First-principles data

Ti2MnFe (No. 221) by r²SCAN (remark: doubtful) → volume of the conventional unit cell 209.1 Å³, number of formula units Z 4
Hg3HfSe2Br6 (No. 14) by HSE06 → cell volume (Z = 2) 770.5 Å³, volume per atom 32.10 Å³
Hf2AlSn3 (No. 38) by r²SCAN → unit cell volume 256.0 Å³, number of atoms in the cell 12
LaSb3Se6 (No. 11) by r2SCAN+rVV10 → conventional cell volume 576.0 Å³, number of atoms in the cell 20